Simulation summary

We ran r2SCAN+DMFT at 600 K with a fixed double counting on CTaTi₃ [C2/m, #12] and found that its magnetic ions' share of the states at the poorer edge of the gap by DMFT, taken as 0 if there is no gap or a wide band sets it is 0.00 % and its electronic heat capacity coefficient by DMFT is 14.5 mJ/(mol K²).
When Ni₇PdSi₈ [P1̄, #2] is calculated with r2SCAN, harmonic, the vibrational entropy at 298 K by r2SCAN is 378 J/(mol K), the highest phonon at Γ without the LO shift by r2SCAN is 419 cm⁻¹, the most imaginary phonon (negative, or 0 if there is none) by r2SCAN is 0 cm⁻¹, the lowest optical phonon at Γ (negative if imaginary) by r2SCAN is 109 cm⁻¹, the mean phonon frequency by r2SCAN is 254 cm⁻¹ and the zero-point energy by r2SCAN is 47.2 meV per atom.
When MoNiSi₂ [P4/nmm, #129] is calculated with PBEsol, the lowest optical phonon at the zone centre (negative if imaginary) is 146.7 cm⁻¹, the mean linear thermal expansion coefficient at 300 K is 6.616 10⁻⁶/K, the mean Grüneisen parameter at 300 K is 1.502, the heat capacity at constant pressure at 300 K is 86.04 J/(mol K) and the entropy at 298.15 K is 86.92 J/(mol K).
When Bi2MgO6 [P42/mnm] is calculated with r2SCAN, the vibrational entropy (50 K) is 12.6 J/(mol K), the vibrational entropy (100 K) is 45.9 J/(mol K), the vibrational entropy (200 K) is 117.9 J/(mol K), the vibrational entropy (298 K) is 180.9 J/(mol K), the vibrational entropy (600 K) is 316.8 J/(mol K) and the vibrational entropy (1000 K) is 426.6 J/(mol K).
When GeMg₂Ru₄Zr [P4/mmm, #123] is calculated with PBEsol+DMFT, the electronic heat capacity coefficient γ is 21.568 mJ/(mol K²).
We ran PBEsol+DMFT on S₃SeTiV [Pm, #6] and found that its electronic heat capacity coefficient γ is 16.650 mJ/(mol K²).
When Al₂F₅H [C2, #5] is calculated with r2SCAN, the mean linear thermal expansion coefficient at 300 K is 17.15 10⁻⁶/K, the mean Grüneisen parameter at 300 K is 0.721, the heat capacity at constant pressure at 300 K is 135.76 J/(mol K) and the entropy at 298.15 K is 118.00 J/(mol K).
As measured, Ag5O6Pb2 (P-31m) has a Sommerfeld coefficient of 3.42 mJ/(mol K²) (single crystal, specific heat). We ran r2SCAN on Ag₅O₆Pb₂ [P3̄1m, #162] and found that its energy above hull is 0.0 meV/atom, its cohesive energy is 3.42 eV/atom, its states at Fermi level is 0.10 per eV per atom, its unenhanced Sommerfeld coefficient is 2.9 mJ/(mol K²), its density is 8.80 g/cm³ and its formation energy with spin-orbit coupling is -0.529 eV/atom.
We ran r2SCAN on CuPdO2 [Pmmm] and found that its energy above hull is 47 meV/atom, its cohesive energy is 4.08 eV/atom, its states at Fermi level is 0.28 per eV per atom, its unenhanced Sommerfeld coefficient is 2.64 mJ/(mol K²) and its density is 7.19 g/cm³.
When SbSc₄SnTe₂ [P2/m, #10] is calculated with r2SCAN+rVV10, the energy above hull is 24 meV/atom, the cohesive energy is 4.67 eV/atom, the states at Fermi level is 0.30 per eV per atom, the unenhanced Sommerfeld coefficient is 5.60 mJ/(mol K²), the density is 5.54 g/cm³ and the formation energy with spin-orbit coupling is -1.153 eV/atom.
When HfMg₂Sc₅ [I4/mmm, #139] is calculated with r2SCAN, the energy above hull is 22 meV/atom, the cohesive energy is 3.74 eV/atom, the states at Fermi level is 0.84 per eV per atom, the unenhanced Sommerfeld coefficient is 15.84 mJ/(mol K²), the density is 3.94 g/cm³ and the formation energy with spin-orbit coupling is -0.001 eV/atom.
We ran a learned potential, harmonic, at constant volume, on a structure that the potential relaxed and DFT didn't on B₂HfOsReTa₂ [Amm2, #38] and found that its harmonic heat capacity at 298 K by a learned potential is 145.6 J/(mol K).
When In₂Nb₂Ti [R3̄m, #166] is calculated with r2SCAN, the energy above hull is 76 meV/atom, the cohesive energy is 4.56 eV/atom, the states at Fermi level is 0.50 per eV per atom, the unenhanced Sommerfeld coefficient is 5.95 mJ/(mol K²) and the density is 8.04 g/cm³.
When AuCo₂S₄ [Fd3̄m, #227] is calculated with r2SCAN, the energy above hull is 66 meV/atom, the cohesive energy is 3.91 eV/atom, the states at Fermi level is 0.46 per eV per atom, the unenhanced Sommerfeld coefficient is 7.63 mJ/(mol K²), the density is 6.52 g/cm³ and the formation energy with spin-orbit coupling is -0.389 eV/atom.
When CNO₂Ti₄ [P4/mmm, #123] (1/1 superlattice) is calculated with PBEsol+DMFT, the electronic heat capacity coefficient γ is 12.600 mJ/(mol K²).
When Y2AuS [Cmcm] is calculated with r2SCAN, harmonic, at constant volume, the harmonic heat capacity at 298 K by r2SCAN is 94.8 J/(mol K).
When B₂Be₂CaFKO₆ [P3̄1c, #163] is calculated with r2SCAN, the vibrational entropy (50 K) is 9 J/(mol K), the vibrational entropy (100 K) is 43 J/(mol K), the vibrational entropy (200 K) is 122 J/(mol K), the vibrational entropy (298 K) is 192 J/(mol K), the vibrational entropy (600 K) is 360 J/(mol K) and the vibrational entropy (1000 K) is 508 J/(mol K).
When NiSi (Pnma) is measured, the standard entropy is 44.4 J/(mol K) (298 K). When MnP-type NiSi [Pnma] is calculated with r2SCAN, harmonic, the ratio of the lowest phonon gap's upper edge to its lower (1 if there is no gap) by r2SCAN is 1, the zero-point energy by r2SCAN is 49.0 meV per atom and the vibrational entropy at 298 K by r2SCAN is 45.0 J/(mol K).
Experimentally, Fe3Se4 (C2/m) has a density of 6.52 g/cm³ (monoclinic, pseudo NiAs type, powder, 293 K, X-ray density from cell, neutron diffraction). When monoclinic Fe₃Se₄ is calculated with r2SCAN+rVV10, the energy above hull is 57 meV/atom, the cohesive energy is 3.99 eV/atom, the states at Fermi level is 0.19 per eV per atom, the unenhanced Sommerfeld coefficient is 3.22 mJ/(mol K²) and the density is 6.07 g/cm³.
When Nb2NiSi2 [C2/m] is calculated with r2SCAN, harmonic, the ratio of the lowest phonon gap's upper edge to its lower (1 if there is no gap) by r2SCAN is 1.24, the zero-point energy by r2SCAN is 49.1 meV per atom, the vibrational entropy at 298 K by r2SCAN is 116.5 J/(mol K) and the harmonic heat capacity per volume at 298 K by r2SCAN is 2.516 MJ/(m³·K).
As measured, SiS2 (Ibam) has a heat capacity of 77.5 J/(mol K) (298 K) and a standard entropy of 80.3 J/(mol K) (298 K). When tetragonal SiS2 [I-42d] is calculated with LDA, the lowest optical phonon at the zone centre (negative if imaginary) is 119.4 cm⁻¹, the mean linear thermal expansion coefficient at 300 K is 10.17 10⁻⁶/K, the mean Grüneisen parameter at 300 K is 0.530, the heat capacity at constant pressure at 300 K is 61.50 J/(mol K) and the entropy at 298.15 K is 70.77 J/(mol K).
We ran r2SCAN+U, quasi-harmonic to first order, at constant pressure, with the electrons' part, if any on stoppaniite (Be₃Fe₂O₁₈Si₆) and found that its heat capacity at constant pressure at 300 K by r2SCAN+U is 444 J/(mol K).
We ran r2SCAN on Al₅CrFe₆ [Cmmm, #65] and found that its energy above hull is 126 meV/atom, its cohesive energy is 4.23 eV/atom, its states at Fermi level is 0.54 per eV per atom, its unenhanced Sommerfeld coefficient is 15.2 mJ/(mol K²) and its density is 5.80 g/cm³.
We ran PBEsol+DMFT on TiAl5 [C2/m] and found that its electronic heat capacity coefficient γ is 12.096 mJ/(mol K²).